{"compound": "Sr2Ga3Si", "space_group": "Fmmm", "method": "r2SCAN meta-GGA", "product of resistivity and electron mean free path along the least favourable axis [×10⁻¹⁶ Ω m²]": 54.0}
{"compound": "Y6OsCl10", "space_group": "P-1", "system": "189Os Mössbauer spectrum", "method": "r2SCAN+rVV10", "Os IS (vs. 189Ir source) [mm/s]": -3.14}
{"compound": "(111)-oriented GaMo4Se8 surface", "space_group": "F-43m", "system": "terminated by Ga over Se, from the bulk band edges", "method": "r2SCAN meta-GGA", "CBM depth below vacuum [eV]": 5.32}
{"compound": "Zr4SnN3", "space_group": "P63/mmc", "method": "r2SCAN meta-GGA", "shear modulus G [GPa]": 108, "Young's modulus of elasticity [GPa]": 272, "Poisson's coefficient ν": 0.26, "calculated density [g/cm³]": 7.45, "bulk modulus B [GPa]": 189, "A_U": 0.03}
{"compound": "hexagonal perovskite Ba5Nb4O15(0001) on cubic Ba2MgWO6(111)", "method": "r2SCAN+rVV10 with HSE06 band edges", "VBO (film relative to the substrate) [eV]": -1.13, "CBO (film relative to the substrate) [eV]": -1.31}
{"compound": "Hg3ZrS2F6", "space_group": "P-3m1", "method": "r2SCAN meta-GGA", "m*_DOS (electrons) [m₀]": 0.76, "effective conduction band density of states (300 K) [per cm³]": 1.6e+19, "energy distance from the lowest conduction band to the next [eV]": 1.23, "hole eff. mass [m₀]": 3.6, "valence-band density-of-states effective mass [m₀]": 7.6, "effective density of states at the valence band edge at room temperature [per cm³]": 5.3e+20}
{"compound": "ordered Ag3In0.5Al0.5", "space_group": "P4/mmm", "method": "r2SCAN meta-GGA", "plasma frequency [eV]": 7.93, "root-mean-square Fermi velocity [×10⁵ m/s]": 12.4, "ρ_0λ product [×10⁻¹⁶ Ω m²]": 10.1, "smallest intraband plasma frequency [eV]": 7.84, "largest principal plasma frequency [eV]": 8.12, "best-axis ρλ [×10⁻¹⁶ Ω m²]": 9.97}
{"compound": "Rb2CaHf3O8", "space_group": "R3m", "method": "r2SCAN meta-GGA", "size of the Hf NMR quadrupolar coupling C_Q [MHz]": 2714, "highest NQR transition frequency for Hf [MHz]": 579}